DFT results

formula	space group	case	method	remark	result
monoclinic InB4N3P2	Cm	-	SOGGA	-	density of states within about 0.2 eV of the Fermi energy 0.130 states/eV per atom
tetragonal Ti4IrAg	P4/mmm	at 2 GPa	DFT-HSE06	without LO-TO splitting	ω_max(Γ) 373 cm⁻¹
monoclinic Na3ScF6	P21/c	holes	r2SCAN + spin-orbit coupling	The holes are so heavy that they may hop rather than move in bands, which the calculation assumes	thermoelectric power (TEP) at 600 K with doping of 1e+18 per cubic centimetre 956 uV/K; thermoelectric power (TEP) at 600 K with doping of 1e+19 per cubic centimetre 758 uV/K; thermoelectric power (TEP) at 600 K with doping of 1e+20 per cubic centimetre 559 uV/K; thermoelectric power (TEP) at 600 K with doping of 1e+21 per cubic centimetre 362 uV/K
triclinic Cu3Mo2O8(OH)2	P-1	-	r2SCAN+U	-	shear elastic modulus 27 GPa; Young's modulus 66 GPa
monoclinic ordered TiGe0.5Si1.5	C2	-	DFT-r2SCAN	-	net magnetic moment μ 0.00 μB/atom
LaSe2	P21/c	interstitial H, in the growth that favours it most	r2SCAN+rVV10 with HSE06 band edges	-	formation energy E_f of the defect with charge +1 for a Fermi level at the top of the valence band 1.38 eV; formation energy E_f of the defect with charge -1 for a Fermi level at the top of the valence band 2.47 eV
orthorhombic TlTbZnTe3	Cmcm	-	r2SCAN, on the structure from r2SCANh, of the electrons alone, at long wavelengths	-	refractive index from the r2SCAN meta-GGA 2.914; r2SCAN birefringence 0.236
cubic NiPdZnGa	F-43m	-	DFT-r2SCAN	-	reflectivity for light of wavelength 450 nm 46 %; reflectivity for light of wavelength 550 nm 41 %; reflectivity for light of wavelength 633 nm 54 %; reflectivity for light of wavelength 650 nm 58 %
orthorhombic MgCdZnSe3	Imm2	-	PET-OMat-S (machine-learned potential)	-	lowest optical phonon frequency at Γ (imaginary shown as negative) 47.48 cm⁻¹
YCuTe2	P3m1	temperature: 900, bands: hse06, doping: 19	Boltzmann transport with scattering in proportion to the density of states (r2SCAN's bands fitted to HSE06's, without spin-orbit coupling)	-	S (ne = 10¹⁹ cm⁻³, T = 900 K, τ⁻¹ ∝ DOS) -487 uV/K; Seebeck coefficient α at nh = 10¹⁹ cm⁻³ and T = 900 K with relaxation time τ ∝ 1/DOS 373 uV/K
Na3Sr3SbP2	P-62m	-	r2SCAN+rVV10	-	V/N 26.9 A^3/atom
orthorhombic Ba2RuN3	Cmce	-	DFT-r2SCAN	-	μ0M 0.077 T; DOS spin polarization at EF -30 %
monoclinic Ga2Ti7O6	C2/m	-	DFT-r2SCAN	-	vF,rms 0.23 ×10⁶ m/s; logarithmic average phonon frequency ω_log 27 meV; root-mean-square phonon energy ħω_2 weighted by electron–phonon coupling 35 meV; product λ⟨ω²⟩ of electron-phonon coupling strength and mean-square phonon energy 450 meV²; median phonon energy weighted by α²F(ω)/ω 27 meV; maximum phonon energy 86 meV
orthorhombic La3CuO2S3	Pnma	-	DFT-r2SCAN	-	⟨ħω_LO⟩ 41 meV
rhombohedral Ni4ZnO8	R-3m	-	DFT-r2SCAN	not the ground state	density of states within about 0.4 eV of the Fermi energy 0.261 states/eV per atom; DOS spin polarization near EF 10.59 %; largest atomic spin magnetic moment 1.666 μ_B
tetragonal Ti4CBi2	I4/mmm	-	DFT-r2SCAN	-	net magnetic moment μ 0.00 μB/atom
MnCo2Ni	I-4m2	-	DFT (LDA)	-	lowest optical phonon frequency at Γ (imaginary shown as negative) 223.5 cm⁻¹
orthorhombic RbHg2F	Cmcm	-	DFT-HSE06	-	theoretical smallest direct gap 1.31 eV; theoretical E_gap with SO coupling 0.39 eV; theoretical Eg^dir (with SOC) 1.24 eV
monoclinic TlIn2VCl6	P21/c	-	r2SCAN+U+rVV10	-	Vzz(V) 6.44 ×10²¹ V/m²; ηQ(V) 0.83; magnitude of the V quadrupole coupling constant 8.10 MHz; highest ν_NQR(V) 1.61 MHz
rhombohedral ZnAlPS	R3m	-	mBJ	-	orientationally averaged effective hole mass (harmonic average) 0.472 m_e
tetragonal Li2NiPdCd2In2	P-4m2	-	DFT-r2SCAN	-	unscreened Drude plasma frequency ħω_p 7.13 eV; smallest eigenvalue of the unscreened plasma frequency tensor 6.72 eV; lowest plasmon energy 11.41 eV; localised surface plasmon Q factor (−ε1/ε2) for 633 nm light 0.40; solar absorptance of an opaque sample 30 %; visible light transmittance of a 10 nm film 33 %
monoclinic Se2I	C2/m	-	rVV10	-	lowest optical phonon frequency at Γ (imaginary shown as negative) -66.25 cm⁻¹
orthorhombic CaMgPt2P2	Pmc21	-	DFT-r2SCAN	-	stiffness coefficient c44 90.1 GPa; stiffness coefficient c55 29.0 GPa; stiffness coefficient c66 7.3 GPa
orthorhombic Ca2GeS4	Fddd	-	r2SCAN+rVV10	-	band gap pressure coefficient -15.8 meV/GPa; theoretical band gap volume deformation potential 0.81 eV; theoretical dE_g^dir/d ln V 1.00 eV; inverse volume compressibility 51.2 GPa